Within r2SCAN, D03-ordered triiron aluminide is found to have a cohesive energy of 4.54 eV per atom. Within r2SCAN, AlB2-type VB2 in P6/mmm is found to have a cohesive energy of 6.46 eV per atom. Experimentally, it has a cohesive energy of 6.334 eV per atom (derived from formation enthalpy at 298 K). chalcopyrite CdSiAs2 in I-42d was studied in r2SCAN+rVV10, where its cohesive energy equals 3.26 eV per atom. Within r2SCAN, monoclinic gallium(III) selenide is found to have a cohesive energy of 3.35 eV per atom. In experiments on Ga2Se3 (phase not stated), the cohesive energy is 3.37 eV per atom (heats of formation).